According to r2SCAN meta-GGA, Sr3Ag2In4 (C2/m) has an EFG Vzz (Ag) of 14.1 ×10²¹ V/m² and a quadrupole asymmetry parameter for silver of 0.03.

According to r2SCAN meta-GGA, Li3Sc2HfS6 (C2/m) has a mean Bader basin volume V_Bader of Li of 3.6 Å3, a mean Bader basin volume V_Bader of Sc of 10.2 Å3, a mean Bader basin volume V_Bader of Hf of 12.4 Å3 and a mean Bader basin volume V_Bader of S of 28.1 Å3.

According to r²SCAN+U+rVV10, Cs2KCoCl6 (Immm) has a me* (DOS) of 9.8 mₑ, an effective density of states in the conduction band at 300 K of 7.6e+20 per cm³, a splitting between the lowest CB and the next like-spin CB of 0.45 eV, a hole mass of 4.2 mₑ, a valence-band density-of-states effective mass of 8.7 mₑ and a NV (300 K) of 6.5e+20 per cm³.

According to r²SCAN+rVV10, C13H16N4OS (P-1) has a convex hull distance ΔE_hull of 213 meV atom⁻¹, a cohesive energy per atom of 4.73 eV/atom and a mass density of 1.42 g/cm³.

According to DD-RSH-CAM, Se replacing Br (Se_Br) in PbIBr (Pnma) has a (+/3+) CTL above the VBM of 0.87 eV, a (+/3+) CTL below the CBM of 2.75 eV, a (−/+) CTL above the VBM of 1.20 eV and a (−/+) CTL below the CBM of 2.42 eV.

According to r²SCAN with HSE06 band edges, a N vacancy (V_N) in Mg2ZnN2 (I4/mmm) (remark: further charges may be stable) has a zero-phonon transition energy for electron capture by the q = +2 defect of 0.91 eV, a Franck–Condon shift for electron capture at charge +2 of 0.31 eV, an average phonon energy for electron capture in charge state +2 of 50 meV, a Huang–Rhys factor (lower bound) for electron capture in the +2 charge state of 6.2, a classical CC-diagram barrier to nonradiative electron trapping by a defect of charge +2 of 0.29 eV and a luminescence peak if a centre of charge +2 captures an electron radiatively of 0.60 eV.

According to HSE06 + SOC, positive charge carriers (holes) in Sr2CaMoO6 (Pmmn) has a thermoelectric power at 300 K and a carrier density of 1e+18 cm⁻³ of 640 μV K⁻¹, a thermoelectric power at 300 K and a carrier density of 1e+19 cm⁻³ of 442 μV K⁻¹, a thermoelectric power at 300 K and a carrier density of 1e+20 cm⁻³ of 252 μV K⁻¹ and a thermoelectric power at 300 K and a carrier density of 1e+21 cm⁻³ of 95 μV K⁻¹.

According to r2SCAN meta-GGA, Ba3AuIn (Fmmm) has an average QTAIM charge of Ba of 1.03 e, an average QTAIM charge of Au of -1.55 e and an average QTAIM charge of In of -1.54 e.

At the r²SCAN+rVV10 with HSE06 band edges level, P6/mmm AlB2(10-12) on I-42d MgGeAs2(101) (remark: this method failed a lab check: a barrier's change between two metals on one substrate) shows an n-type barrier height of 0.74 eV and a p-type barrier height of 0.77 eV.

According to r²SCAN+rVV10, BaCaS2 (P4/nmm) has a splitting of the top two valence bands of 0.00 eV.

According to r2SCAN meta-GGA, Sc5Ti (Cmmm) has an incompressibility of 60 GPa.

According to r2SCAN meta-GGA, Sr2PtP2 (C2/m) has a modulus of rigidity (G) of 39.4 GPa, a Young's modulus of 99.2 GPa, a Poisson coefficient of 0.26, a mass density of 6.03 g/cm³, a bulk modulus (K) of 68.0 GPa and a universal elastic anisotropy index of 0.39.

At the r2SCAN meta-GGA level, monoclinic LiVO3 shows a volume of 11.6 A^3/atom.

At the r²SCAN+rVV10 level, SiSe2 (Cmc21) shows a convex hull distance ΔE_hull of 50 meV atom⁻¹, a cohesive energy per atom of 3.86 eV/atom and a mass density of 4.04 g/cm³. Experimentally, SiSe2 (Ibam) has a density of 3.65 g/cm³. Experimentally, SiSe2 (phase not stated) has a cohesive energy of 3.61 eV per atom (heats of formation).

At the derived from AMSET without the carriers' screening of phonons (r²SCAN's bands fitted to HSE06's, with spin-orbit coupling), and from the phonons' Boltzmann equation (r²SCAN) level, Ba3GaN3 (P63/m) (temperature: 300) shows an n-type zT_max at 900 K with κ_lat extrapolated from 300 K of 0.28.

According to r2SCAN meta-GGA, Sr4PdO6(10-11) surface (R-3c) (O termination above 2 Sr, from the bulk band edges) has a conduction band minimum below the vacuum level of 1.36 eV.